Calculated properties

Formula & Symmetry & Case & Theory & VBM depth below vacuum [eV] \\
\hline
lanthanum gold oxide (LaAuO) & P4/nmm & (1 0 1) surface plane, 7.0 Å slab & HSE06 & 3.94 \\
calcium copper oxide (CaCuO$_2$) & Cmmm & (1 1 1) surface plane, top layer a half-occupied layer of O, then O and CaCu, from the bulk band edges & r2SCAN & 5.11 \\